DFT results

Crystal	Symmetry	Method	Remark	Total spin moment [μB per formula unit]
cubic Pd3PrTe4	No. 223	r2SCAN	4f moments left out	0.00